Computed values

According to r2SCAN, Y$_{2}$MgSn$_{2}$ [P4/mbm] has a calculated E$_{g}$^SOC of 0.00 eV.

According to HSE06, a random substitutional alloy of BaW$_{0.9}$Mo$_{0.1}$O$_{4}$ [I4$_{1}$/a] has a calculated E$_{g}$^SOC of 5.79 eV.

According to r2SCAN, Mg$_{2}$Au$_{2}$Al [P4/mbm] has a calculated E$_{g}$^SOC of 0.00 eV.

According to HSE06, ZrRuIrIn [F$\bar{4}$3m] has a calculated E$_{g}$^SOC of 0.00 eV.

At the r2SCAN level, Pt$_{12}$CuIn$_{3}$ [P4/mmm] shows a calculated E$_{g}$^SOC of 0.00 eV.

According to r2SCAN, Hf$_{6}$MnSb$_{2}$ [P$\bar{6}$2m] has a calculated E$_{g}$^SOC of 0.00 eV.

According to HSE06, a random alloy of Ge0.875Zn0.125Se [Pnma] has a calculated E$_{g}$^SOC of 1.66 eV and a calculated smallest direct gap of 1.73 eV.

At the HSE06 level, Rb$_{8}$H$_{3}$Cl$_{4}$F [R$\bar{3}$m] shows a calculated E$_{g}$^SOC of 4.79 eV.